DFT results

crystal & symmetry & system & method & result \\
\hline
Ca3Fe2O7 & Cmc21 & - & r2SCAN+U & electron occupation of the 3d subshell per iron atom 5.6; DOS-weighted average of E − E_F over occupied Fe 3d states -6.10 eV; electron occupation of the 2p subshell per oxygen atom 5.2; DOS-weighted average of E − E_F over occupied O 2p states -2.71 eV \\
Mo3Nb2Ti3 & Immm & - & r2SCAN meta-GGA & perceptual lightness L* 82; a* value 0.00; b* value 4; CIELAB chroma 4 \\
Ag3Ca2O6Ta & C2/m & - & r2SCAN meta-GGA & ΔH_f -2.15 eV atom⁻¹ \\
Ag2AsS4Sb & Imma & - & r2SCAN meta-GGA & elastic constant C44 23.4 GPa; elastic constant C55 22.9 GPa; elastic constant C66 26.4 GPa \\
AgBaCa & Pmm2 & - & r2SCAN meta-GGA & intraband plasma frequency 2.50 eV; root mean square (RMS) electron velocity on the Fermi surface 3.67 ×10⁵ m/s; λ × ρ_0 31.4 ×10⁻¹⁶ Ω m²; minimum unscreened plasma frequency 2.33 eV; max. plasma freq. 2.67 eV; ρλ product along the best axis 28.6 ×10⁻¹⁶ Ω m² \\
C3H7Br2NO2Pb & P21/c & - & r2SCAN+rVV10 & avg. Bader charge (N) -1.14 e; avg. Bader charge (H) 0.25 e; avg. Bader charge (Pb) 1.33 e; avg. Bader charge (C) 0.65 e; avg. Bader charge (O) -1.28 e; avg. Bader charge (Br) -0.67 e \\
HfInS2 & R-3m & - & MACE-MPA-0 (machine-learned potential) & elastic constant C44 3.82 GPa; Poisson's ratio (Voigt–Reuss–Hill average) 0.231 \\
Ag2HgS3SeSn(110) & Cm & top layer a half-occupied layer of Hg, then S, from the bulk band edges & HSE06 hybrid DFT & surface EA 5.17 eV \\